crystal	symmetry	functional	remark	result
Ba2CrTeO6	Fm-3m	r2SCAN	-	unit-cell volume 542.9 Å³; number of formula units Z 4; volume per atom 13.57 Å³
ordered NbAs0.5P0.5	Pc	PBEsol	-	unit-cell volume (8 atoms) 130.8 Å³; volume per atom 16.35 Å³
Al2 Cd2 Y1	I4/mmm	PBEsol+SOC	-	unit-cell volume (Z = 2) 210.5 Å³
FeCoNi	P3m1	EAM (force field)	-	unit-cell volume (3 atoms) 33.51 Å³; volume per atom 11.17 Å³
FeAl	Pm-3m	PBE	-	unit-cell volume (Z = 1) 23.74 Å³
B1 N2 Sc1	P3m1	r2SCAN	-	unit-cell volume 40.97 Å³; number of atoms in the cell 4
F12 Kr1 Nb2	C2/m	r2SCAN+rVV10	-	unit-cell volume (60 atoms) 923.4 Å³
InTe	Pnnm	PW91	doubtful: it relaxed to a cell whose proportions differ from the given one's by over 8%	unit-cell volume (8 atoms) 268.5 Å³; volume per atom 33.57 Å³
YNiF5	C2/c	r2SCAN+U	-	unit-cell volume 399.6 Å³; number of atoms in the cell 28; volume per atom 14.27 Å³
Mn1 V1	P-6m2	MACE-MPA-0 (machine-learned potential)	doubtful: it relaxed to a cell whose proportions differ from the given one's by over 8%	unit-cell volume 24.01 Å³; number of formula units Z 1
B2 Co1 Mn1	Pmn21	PBEsol	-	unit-cell volume 62.40 Å³; number of formula units Z 2
B1 Nb1 O4	I41/a	r2SCAN	-	unit-cell volume 196.1 Å³; number of formula units Z 4
Hf1 N3 V2	P-3m1	SevenNet-0 (machine-learned potential)	-	unit-cell volume (6 atoms) 57.39 Å³; volume per atom 9.565 Å³
K2 Mg1 Se4 Zn2	C2/m	LDA	-	unit-cell volume (Z = 2) 420.4 Å³
Al2 Ti1	Fm-3m	PBEsol	-	unit-cell volume (12 atoms) 232.8 Å³
Ru4Hf3Si	Im-3m	PBEsol	-	unit-cell volume 245.7 Å³; number of atoms in the cell 16
Li3 Sb1 Se4	I4/mmm	r2SCAN	-	unit-cell volume 329.0 Å³; number of atoms in the cell 16
Zr4CN	I41md	r2SCAN	-	unit-cell volume 399.8 Å³; number of atoms in the cell 24; volume per atom 16.66 Å³
B1 Mn3	I4/mcm	r2SCAN	-	unit-cell volume 344.3 Å³; number of atoms in the cell 32
Mn2 Ni1 O6	P-31m	r2SCAN+U+rVV10	-	unit-cell volume (Z = 1) 92.07 Å³; volume per atom 10.23 Å³
chalcostibite CuSbS2	Pnma	PBE+D3	-	unit-cell volume (Z = 4) 321.9 Å³
As2 S11	P1	r2SCAN+D4	-	unit-cell volume 1357 Å³; number of formula units Z 4
gamma-nitrogen (N)	-	CHGNet 0.3.0+D3(BJ) (machine-learned potential)	-	unit-cell volume 80.33 Å³; number of atoms in the cell 4; volume per atom 20.08 Å³
Ag1 Na1 O4 Sc2	C2/m	SevenNet-0 (machine-learned potential)	-	unit-cell volume 199.2 Å³; number of atoms in the cell 16